BaPtGe2 [Cmcm] / r²SCAN / unscreened Drude plasma frequency ħω_p: 3.97 eV / minimum unscreened ħω_p over polarizations: 2.34 eV / energy of the lowest plasmon mode: 12.12 eV / fraction of incident sunlight absorbed by an opaque specimen: 50 % / light transmittance τ_v of a 10 nm layer: 36 % / width of the hyperbolic frequency range: 0.00 eV
Zn₂WMoO₆ [P2₁/c] / r²SCAN+U / formation energy relative to the convex hull: 83 meV atom⁻¹ / theoretical density: 7.77 g/cm^3
KTlUI₆ [P-31c] / r²SCAN+U / formation energy relative to the convex hull: 30 meV atom⁻¹ / theoretical density: 4.61 g/cm^3
Zn₅SeS₄ [I-4m2], v_S, site 4f at 0 0.5 0.65 / r²SCAN with HSE06 band edges / ZPL for capture of a valence-band hole (initial charge state +1): 1.90 eV / E_rel (h⁺ capture at q = +1): 1.07 eV / mean energy of the phonons coupled to hole capture by a centre of charge +1: 16 meV / HR factor S, lower limit (h⁺ capture, charge state +1): 65.8 / classical hole capture barrier (q = +1): 0.16 eV / emission peak energy for radiative hole capture in charge state +1: 0.83 eV
Rb₃RuH₇ [Fmm2] / r²SCAN / effective hole mass parallel to b: 24 m₀
Pt₆Si₅ [P2₁/m], (100) facet, Pt-terminated, with Si and Pt beneath / r²SCAN / Pt surface-atom displacement along the outward normal, referenced to the slab center: -0.06 Å
La₂NpO₆ [C2/m] / r²SCAN shifted to the HSE06 gap / refractive index in the long-wavelength limit: 2.26 / high-frequency dielectric constant: 5.10 / real part of the complex refractive index at 589 nm: 2.42 / birefringence Δn at long wavelengths: 0.278 / Δn(589 nm): 0.465 / direct-transition absorption onset at α = 1 × 10⁴ cm⁻¹: 2.43 eV
Ge₂S₃H₂ [R-3], at 3 GPa / HSE06+D3 / relative volume change: -16.84 %
CaSb₂O₄ [C2/m] / r²SCAN+D3(BJ) / cell parameter a: 19.00 Å / b-axis lattice constant: 4.082 Å / c-axis length: 5.962 Å
Sc2GeP [R-3m] / r²SCAN / absorption cross section per unit volume of a small sphere in water from 400 to 700 nm: 16 μm²/μm³ / absorption cross section per unit volume of a small sphere in water from 700 to 1350 nm: 7.4 μm²/μm³
Tl₄MnSnF₁₂ [R-3m] / r²SCAN / cell parameter a: 6.050 Å / c-axis length: 29.58 Å / theoretical density: 6.475 g/cm^3 / mean NN distance: 2.141 Å / shortest center-to-vertex distance in the Tl coordination polyhedron: 2.982 Å / maximum distance from Tl to its first-shell neighbors: 3.088 Å
MgLa₂Pt₂Al₃ [Cm], (010) facet, 6.5 Å film / GGA-PBEsol / DOS within ~0.2 eV of E_F: 0.737 states/eV per atom
TaNi₃(100) on an AlSb(111)B substrate, coincidence cell 3 / r²SCAN+rVV10 (remark: this method failed a lab check: work of separation) / work of separation (WoS): 2.64 J/m^2
alpha-GeTe [R3m], interstitial Cu / HSE / charge-state transition level (0/+) referenced to the VBM: 0.73 eV / charge-state transition level (0/+) under the CBM: 0.00 eV
Be2Sn2PAs3 [C2] / r²SCAN / orientationally averaged effective hole mass (harmonic average): 0.190 m₀
Ba2YAuO6 [Fm-3m] / HISS / calculated energy gap: 4.25 eV
CaY₂ZrN₄ [P2/m] / r²SCAN / Pugh ratio (K/G): 1.32 / v_l: 8.01 km s⁻¹ / shear-wave speed c_s: 4.91 km s⁻¹ / average speed of sound: 5.42 km s⁻¹ / Debye characteristic temperature: 671 K / κ_min: 1.7 W/(m K)
amorphous silicon-oxygen (33.3 at.% Si and 66.7 at.% O), Agᵢ, mean over sites / r²SCAN (remark: the same calculation in HSE06 failed its lab check; a learned potential made the glass; only 2 of 6 sites gave a value) / charge-state transition level (+/2+) referenced to the VBM: -0.85 eV
NbSe₂Cl₂ [P-1], free holes / r²SCAN + SOC (remark: The undoped crystal's own electrons and holes change the coefficient by 10 μV/K or more up to 10¹⁸ per cm³ at 900 K, and the second set's often at heavier doping and lower temperature too. Those values hang on the gap, and on giving electrons and holes the same relaxation time. r2SCAN usually makes a gap too narrow. HSE06 gives these bands a gap of 1.87 eV) / S (600 K, doping 1e+18 cm⁻³): 727 μV K⁻¹ / S (600 K, doping 1e+19 cm⁻³): 529 μV K⁻¹ / S (600 K, doping 1e+20 cm⁻³): 331 μV K⁻¹ / S (600 K, doping 1e+21 cm⁻³): 133 μV K⁻¹
TlMgVCl6 [C2/c] / r²SCAN+U+rVV10 / depth of the opposite-spin VBM below the overall VBM: 0.30 eV / energy separation between the spin-up and spin-down conduction band minima: 1.21 eV
NiGa₂ [I4/mmm] / r²SCAN / electrical resistivity at 300 K: 9.7 μΩ-cm
C₁₆H₁₀ZnN₄O₂ [P-1], at 2 GPa / HSE06+D3(BJ) / calculated energy gap: 3.26 eV
YNiSi [Pnma] / r²SCAN / mean Y on-site force constant: 133 N/m / mean Ni on-site force constant: 84 N/m / mean Si on-site force constant: 130 N/m
ErIrGe₂ [Immm] / r²SCAN / number of 5d electrons per erbium atom in filled states: 2.1 / DOS-weighted average of E − E_F over occupied Er 5d states: -3.03 eV / number of 5d electrons per iridium atom in filled states: 8.1 / DOS-weighted average of E − E_F over occupied Ir 5d states: -3.25 eV / number of 4s electrons per germanium atom in filled states: 1.4 / DOS-weighted average of E − E_F over occupied Ge 4s states: -9.16 eV